| Formula | Symmetry | Case | Functional | Remark | Result |
|---|---|---|---|---|---|
| tetragonal rubidium potassium uranium oxide RbKUO4 | #107 | - | HSE | - | calculated band gap Eg 3.86 eV |
| Lu2SiO5(20-1)/Zr2N2S(0001) | - | - | r²SCAN+rVV10 with HSE06 band edges | - | valence band step from Zr2N2S to Lu2SiO5 -2.25 eV; conduction band step from Zr2N2S to Lu2SiO5 2.83 eV |
| orthorhombic GaSn intermetallic | #59 | - | r²SCAN | - | heat of formation 0.20 eV atom⁻¹ |
| orthorhombic lead titanium oxide Pb3TiO6 | #36 | mobile electrons | r²SCAN + spin-orbit coupling | - | thermoelectric power at 600 K and a carrier density of 1e+18 cm⁻³ -562 μV K⁻¹; thermoelectric power at 600 K and a carrier density of 1e+19 cm⁻³ -366 μV K⁻¹; thermoelectric power at 600 K and a carrier density of 1e+20 cm⁻³ -187 μV K⁻¹; thermoelectric power at 600 K and a carrier density of 1e+21 cm⁻³ -59 μV K⁻¹ |
| film of WC(10-10) on tetragonal ZrO2(001) | - | - | r²SCAN+rVV10 | - | shortest film–substrate distance 1.42 Å; interfacial dipole 0.47 eV |
| tetragonal barium copper gold antimonide Ba2Cu3AuSb4 (112) | #115 | outermost layer CuSb, subsurface Ba2CuAuSb2 | r²SCAN | - | γ_surf 0.55 J/m^2 |
| monoclinic Hg2SnS2Br2 | #14 | - | r²SCAN+rVV10 | - | energy spacing of the two uppermost valence bands 0.00 eV |
| hexagonal LuCuSn intermetallic | #194 | - | r²SCAN | - | g(EF) 0.31 per eV per atom |
| InGaSb2 | P4/nmm | - | HSE | - | density of states within about 0.4 eV of the Fermi energy 0.350 states/eV per atom |
| orthorhombic RbBi(SCN)4 | #18 | - | r²SCAN | - | Fröhlich coupling constant α for electrons 5.58; effective LO phonon energy ħω_LO 24 meV |
| orthorhombic Mg3Y6AlIn2 intermetallic | #71 | - | PET-OMat-S (machine-learned potential) | - | isotropic aggregate VS 2.536 km/s; Debye temperature from elastic wave velocities 283.1 K |
| hexagonal LaPt2Ag3 intermetallic | #191 | neutral silver on the platinum site (Ag_Pt), 36-site supercell, all Δμ = 0 relative to the elemental phases | r²SCAN+D3(BJ)+SOC | doubtful: it includes the strain energy of another functional's geometry | E_form 0.46 eV |
| rhombohedral calcium europium bromide Ca3EuBr8 | #166 | calculated at 300 K | r²SCAN+rVV10 | - | median heat-carrier MFP 9.8 nm; median speed of heat-carrying phonons 1.6 km/s; τ_median of heat-conducting phonons 5.2 ps |
| monoclinic potassium sulfide KS9 | #5 | - | r²SCAN+rVV10 | - | mean surface energy of the equilibrium morphology 0.15 J/m^2; fraction of the Wulff shape covered by the predominant {hkl} family 29 %; formation energy of a 5 nm nanoparticle -0.182 eV atom⁻¹ |
| CaB2S3O13 | P21/m | - | r²SCAN | - | V/N 11.3 Å3/atom |
| orthorhombic Si2ZrTiO8 | #35 | - | r²SCAN | - | V/N 9.6 Å3/atom |
| gamma-InSe | #160 | iodine substitutional on selenium (I_Se), 3a (0, 0, 0.28), allowed μi giving the lowest defect ΔHf | r²SCAN+rVV10 with HSE06 band edges | - | formation energy at the VBM for charge state +1 0.12 eV; formation energy at the VBM for charge state 0 1.25 eV; formation energy at the VBM for charge state -1 2.74 eV |
| tetragonal strontium scandium bismuth oxide Sr2ScBiO6 | #87 | - | LDA | doubtful: it includes the strain energy of another functional's geometry | heat of formation -2.80 eV atom⁻¹ |
| tetragonal V2MnFe intermetallic | #123 | - | r²SCAN | - | color coordinate L* 76; redness (a*) -1; b* coordinate in CIELAB colour space 0.00; C*ab 1 |
| rhombohedral mercury zinc telluride Hg4ZnTe5 | #160 | - | r²SCAN+rVV10 | - | electronic density of states N(EF) with SO coupling 0.00 per eV per atom |
| Sr2SiS4 | P21/m | - | r²SCAN | - | main component Vzz of the EFG tensor at Si 0.36 ×10²¹ V/m²; Si quadrupolar asymmetry parameter ηQ 0.36 |
| orthorhombic lanthanum titanium oxide La3TiO6 | #36 | - | HSE | - | heat of formation -3.40 eV atom⁻¹ |
| NaSr2 | I4/mmm | - | r²SCAN | - | mean net atomic charge of Na from Bader analysis 0.28 e; mean net atomic charge of Sr from Bader analysis -0.14 e |
| Cu2InGaSe2Te2 | C2 | (100) surface, 11.8 Å film | PBEsol+D3 | - | surface ionization potential 4.65 eV |